* TiAl2 (No. 141), (001) surface, d_slab = 6.0 Å: DFT (PBE) surface energy 1.58 J/m²
* LaCuCd (No. 189), (20-21) surface: DFT (PBEsol) surface energy 1.03 J/m²
* PrRh2Si2 (No. 139), (001) surface, a different cut: DFT (r2SCAN) surface energy 1.54 J/m²
* ThSiO4 (thorium silicate) (No. 141), (110) surface, d_slab = 10.1 Å: r2SCAN+D3(BJ)-ATM surface energy 1.38 J/m²
* LaRhSb (No. 62), (010) surface: r2SCAN+rVV10 surface energy 1.23 J/m²
* Ru (Fm-3m), (110) surface, 6.7 Å film: PET-MAD-S 1.6 (machine-learned potential) surface energy 3.01 J/m²
* CaBe2P2 (P-3m1), (01-11) surface: DFT (r2SCAN) surface energy 0.53 J/m²
* SrMo2N3 (No. 187), (0001) surface, a different cut: r2SCAN+rVV10 surface energy 3.60 J/m²